Simulation summary

PBEsol+DMFT predicts that SrMoWS6 in C2 has a calculated energy band gap of 0.50 eV.
r²SCAN+rVV10 gives zinc monoantimonide (ZnSb) in P-1 an absorption cross section per unit volume of a small sphere in water from 400 to 700 nm of 7.4 μm²/μm³ and an absorption cross section per unit volume of a small sphere in water from 700 to 1350 nm of 2.3 μm²/μm³.
r²SCAN+rVV10 gives La6SbAs3Te2 in C2/m a resistivity–mean free path product along the worst axis of 30.1 ×10⁻¹⁶ Ω m².
r²SCAN+rVV10 predicts that the TiN (110)/1L antimonene contact (remark: the sheet didn't stay whole) has an ideal work of separation (unrelaxed) of 2.201 J m⁻², an interlayer spacing at the contact of 2.451 angstrom, a WF of the contact of 3.060 eV and a ΔE_vac on adding the sheet of 0.908 eV.
SCAN gives Hf2CrMn in Fm-3m a magnetic moment per atom of 0.69 Bohr magnetons per atom.
r²SCAN+rVV10 gives Tl2GeAs2Te6 in P-3 a zz component of the As electric-field-gradient tensor in its principal axis system of -11.3 ×10²¹ V/m², an EFG asymmetry parameter η at the As site of 0.00, an As quadrupolar coupling magnitude of 84.8 MHz, a highest As NQR frequency of 42.4 MHz, a zz component of the Te electric-field-gradient tensor in its principal axis system of 49.0 ×10²¹ V/m² and an EFG asymmetry parameter η at the Te site of 0.94.
r2SCAN meta-GGA predicts that Li2CuSn2 in I41/amd has a bulk elastic modulus of 54 GPa.
HSE06 hybrid DFT predicts that SnGeTe2 in R3m has a calculated energy band gap of 0.57 eV.